Simulation summary

* triclinic C20H18O8 (P-1): r2SCAN+rVV10 distance to the convex hull 277 meV per atom, cohesive energy 5.06 eV atom⁻¹, density 1.60 g cm⁻³
* Ba2Zr3O8 (C2/m): r2SCAN meta-GGA distance to the convex hull 91 meV per atom, cohesive energy 6.91 eV atom⁻¹, density 5.19 g cm⁻³
* monoclinic AsSBr (P21/c): r2SCAN+rVV10 distance to the convex hull 0.0 meV per atom, cohesive energy 2.86 eV atom⁻¹, density 3.98 g cm⁻³
* monoclinic KMgI2Cl (P21/m): r2SCAN+rVV10 distance to the convex hull 62 meV per atom, cohesive energy 3.04 eV atom⁻¹, density 3.47 g cm⁻³, SOC-corrected formation energy -1.640 eV atom⁻¹
* monoclinic CsLiCeSe3 (P21/m): r2SCAN+rVV10 distance to the convex hull 23 meV per atom, cohesive energy 4.18 eV atom⁻¹, density 4.51 g cm⁻³
* KInSe (Cmcm): r2SCAN+rVV10 distance to the convex hull 0.0 meV per atom, cohesive energy 3.07 eV atom⁻¹, density 4.18 g cm⁻³
* triclinic KCdGeAs2 (P-1): r2SCAN+rVV10 distance to the convex hull 0.0 meV per atom, cohesive energy 2.88 eV atom⁻¹, density 4.79 g cm⁻³
* monoclinic Sr2AcPaO6 (P21/c): r2SCAN meta-GGA distance to the convex hull 21 meV per atom, cohesive energy 6.60 eV atom⁻¹, density 7.07 g cm⁻³, SOC-corrected formation energy -3.554 eV atom⁻¹